Fm-3m Rh(110) on Cmcm Ta3N5(001), fit 2 was studied in r2SCAN+rVV10, where its shortest interatomic distance across the interface equals 1.97 Å and its interface dipole (ID) equals 0.773 eV. WMn2B (Cmcm) was studied in DFT (r2SCAN), where its shear modulus of elasticity equals 167 GPa, its Young's modulus equals 410 GPa, its Poisson ratio (ν) equals 0.23, its density ρ equals 11.7 g/cc, its K equals 252 GPa and its universal anisotropy equals 0.46. Within hybrid DFT (HSE06), Au2S (aurous sulfide) (Cmcm, #63) is found to have a calculated electronic band gap of 0.95 eV. C14H18Cl2N2O2Ti (Cc) was studied in r2SCAN+rVV10, where its splitting of the top two valence bands equals 0.00 eV. CsPu(SO4)2 (R-3, #148) was studied in r2SCAN+U, where its E_VBM − E_VBM(opposite spin) equals 2.01 eV and its opposite-spin CBM relative to the overall CBM equals 1.70 eV. CsKCd2F6 (P4/mmm, #123) was studied in DFT (r2SCAN), where its principal component of the electric field gradient at the cesium site equals -0.197 ×10²¹ V/m², its asymmetry parameter of the electric field gradient at Cs equals 0.00, its magnitude of the Cs quadrupole coupling constant equals 0.016 MHz, its highest Cs NQR frequency equals 0.003 MHz, its principal component of the electric field gradient at the potassium site equals 0.086 ×10²¹ V/m² and its asymmetry parameter of the electric field gradient at K equals 0.00. SrYGa (I4/mmm, #139) was studied in DFT (r2SCAN), where its length of lattice vector a equals 5.065 Å, its c lattice constant equals 15.07 Å, its density ρ equals 4.232 g/cc and its mean nearest-neighbour (NN) spacing equals 3.053 Å. Within hybrid DFT (HSE06), YbOsO3 (Cmcm, #63) is found to have a calculated electronic band gap of 0.77 eV.